Calculated properties

Ca2MnI6 (space group P-31m) by r2SCAN+rVV10 → minimum optical phonon frequency ω_min at the Γ point (imaginary modes negative) 35.71 cm-1
TaMoSe3Te (space group P3m1) by rVV10 → minimum optical phonon frequency ω_min at the Γ point (imaginary modes negative) 19.74 cm-1
Ba4CrNb3O12 (space group Im-3m) by r2SCAN+U → saturation magnetization 0.043 T, P(E_F) -100 %
face-centered cubic Au (111)/hexagonal MoC (10-11) stack, coincidence cell 2 by r2SCAN+rVV10 → ideal work of separation 3.11 J m⁻², minimum distance across the interface d_min 2.29 Å, contact potential difference Φ(Au) − Φ(MoC) 1.24 eV
BaGe2As2 (space group P4_2mc) by r2SCAN+rVV10 → 298 K rms displacement ⟨u_c²⟩^(1/2) of barium atoms 0.112 Å, 298 K rms displacement ⟨u_⊥c²⟩^(1/2) of barium atoms 0.121 Å, 298 K rms displacement ⟨u_c²⟩^(1/2) of germanium atoms 0.092 Å, 298 K rms displacement ⟨u_⊥c²⟩^(1/2) of germanium atoms 0.092 Å, 298 K rms displacement ⟨u_c²⟩^(1/2) of arsenic atoms 0.106 Å, 298 K rms displacement ⟨u_⊥c²⟩^(1/2) of arsenic atoms 0.094 Å
La2Fe5Si4 (space group Fmmm) by DFT-r2SCAN → 11 component of the elastic stiffness tensor in Voigt notation 180 GPa, 12 component of the elastic stiffness tensor in Voigt notation 58.6 GPa, 13 component of the elastic stiffness tensor in Voigt notation 91.3 GPa, 22 component of the elastic stiffness tensor in Voigt notation 138 GPa, 23 component of the elastic stiffness tensor in Voigt notation 77.2 GPa, 33 component of the elastic stiffness tensor in Voigt notation 155 GPa
BaVSi2O7 (101) (space group I4/m), outermost layer O, subsurface O and V, from the bulk band edges by r2SCAN+U → surface electron affinity (EA) 4.1 eV
interface between Pb (001) and LaPO4 (010) (monazite type) by r2SCAN+rVV10 (remark: this method failed a lab check: a work of adhesion's change between two substrates) → ideal work of separation 0.34 J m⁻², work of adhesion (capped at twice the metal surface energy) 0.34 J m⁻², Young contact angle θ_Y 106 degrees